Computed values

Compound & Symmetry & Theory & Remark & Result \\
\hline
tetragonal PdSbO$_4$ & I4$_1$md & r2SCAN+rVV10 & - & volume of the unit cell (Z = 4) 276.0 Å³; volume per atom 11.50 Å³ \\
hexagonal Ba$_2$Mn$_2$Sb$_2$O & P6$_3$/mmc & r2SCAN+rVV10 & - & volume of the conventional unit cell 379.5 Å³; number of atoms in the cell 14 \\
tetragonal ErMo$_2$Si$_2$C & P4/mmm & r²SCAN & - & unit cell volume 92.40 Å³; number of atoms in the cell 6 \\
hexagonal cesium graphite & P6/mmm & r²SCAN & - & unit cell volume (Z = 1) 128.5 Å³ \\
fcc tin & - & r²SCAN & - & unit-cell volume 109.8 Å³; number of atoms in the cell 4 \\
triclinic C$_{15}$H$_{15}$NO$_4$S & P$\bar{1}$ & r2SCAN+rVV10 & - & unit cell volume 681.8 Å³; number of formula units Z 2 \\
Pd2AgSn & C2/m & SevenNet-l3i5 (machine-learned potential) & - & unit cell volume 138.4 Å³; number of formula units Z 2 \\
ZrAgGa & P-62m & DFT-LDA & - & unit cell volume 158.8 Å³; number of formula units Z 3 \\
CsNO2 & P21 & r2SCAN+rVV10 & - & volume of the unit cell (Z = 2) 155.2 Å³ \\
MnCoFe6 & Pmm2 & GGA-PBEsol & - & unit-cell volume (8 atoms) 79.85 Å³; volume per atom 9.981 Å³ \\
cubic BAs & F-43m & GFN1-xTB (tight binding) & - & volume of the unit cell (Z = 4) 104.4 Å³; volume per atom 13.05 Å³ \\
tetragonal Hf$_2$WSi$_2$ & P4/mbm & PET-OMat-S (machine-learned potential) & - & unit-cell volume (10 atoms) 167.0 Å³; volume per atom 16.70 Å³ \\
monoclinic Cs$_3$LaI$_4$Br$_2$ & P2$_1$/c & r2SCAN+rVV10 & - & cell volume V 1000 Å³; number of atoms in the cell 20 \\
C40 vanadium disilicide & P6$_4$22 & GGA-PBEsol & - & unit-cell volume (9 atoms) 111.9 Å³ \\
trigonal W$_5$CoB$_{18}$ & P3m1 & r²SCAN & - & volume of the conventional unit cell (Z = 1) 216.5 Å³; volume per atom 9.020 Å³ \\
LaScTa2O8 & Cm & r²SCAN & - & cell volume V 321.5 Å³; number of formula units Z 2 \\
tetragonal Sr$_2$ZrRuO$_6$ & P4/mmm & MACE-MPA-0 (machine-learned potential) & not the ground state & unit cell volume (10 atoms) 137.8 Å³ \\
monoclinic Na$_2$GaBO$_4$ & Pc & r²SCAN & - & volume of the conventional unit cell 171.4 Å³; number of atoms in the cell 16 \\
tetragonal Sr$_3$CaZn$_2$ & P4/mmm & GGA-PBEsol & - & volume of the conventional unit cell (6 atoms) 202.5 Å³; volume per atom 33.75 Å³ \\
orthorhombic In$_4$N$_2$PSb & Amm2 & r²SCAN & - & unit cell volume (Z = 2) 353.9 Å³; volume per atom 22.12 Å³ \\
Cs2Ca2AsSb & P4mm & r2SCAN-L & - & unit-cell volume (6 atoms) 238.7 Å³ \\
monoclinic PdSeS & Cc & r²SCAN & - & unit cell volume (12 atoms) 236.4 Å³; volume per atom 19.70 Å³ \\
hexagonal lanthanum bromide & - & PET-OMATPES (a learned potential that was trained on r2SCAN), at its own relaxed structure and not DFT's & - & unit cell volume (Z = 2) 253.8 Å³ \\
C18H8N4O2 & C2/m & HSE06+D3(BJ) & - & unit-cell volume (Z = 2) 625.0 Å³ \\